MACE-MPA-0 (machine-learned potential) run on TiRhNi₂ (I4/mmm, tetragonal) finished: softest optical mode frequency at q = 0 (negative if unstable) = 132.9 cm⁻¹
DFT-HSE06 run on Co₂HfSi₂ (I4/mmm, tetragonal), (100) biaxial strain, ε = -0.75% finished: softest optical mode frequency at q = 0 (negative if unstable) = 143.8 cm⁻¹